First-principles data

Task: estimate the r²SCAN result for Cs2SeI4 [I4/mmm] (on the lattice of Cs2TeI4).
Answer: calculated minimum vertical band gap 1.853 eV

Task: estimate the HSE06+D3(BJ) result for Al4O4I3Br [Cm] (on the lattice of Sc4O4I3Br).
Answer: calculated minimum vertical band gap 2.810 eV